Calculated properties

With HSE06, we obtain for chalcopyrite cadmium germanium diphosphide a calculated minimum vertical band gap of 1.724 eV and a 50th-percentile optical transition energy of 4.858 eV. When CdGeP2 (I-42d) is measured, the band gap is 1.72 eV (chalcopyrite).

With HSE06+SOC, we obtain for holes in CuZn3InS5 in P1 a S (900 K, doping 1e+18 cm⁻³) of 727 uV/K, a S (900 K, doping 1e+19 cm⁻³) of 529 uV/K, a S (900 K, doping 1e+20 cm⁻³) of 333 uV/K and a S (900 K, doping 1e+21 cm⁻³) of 150 uV/K.